When Bi1 Ge1 Se4 (C2/c) is calculated with r2SCAN+rVV10, the unit cell volume (48 atoms) is 1462 Å³.
We ran GGA-PBEsol on IrNiGe (Pmn21) and found that its unit cell volume is 156.4 Å³, its number of formula units Z is 4 and its volume per atom is 13.03 Å³.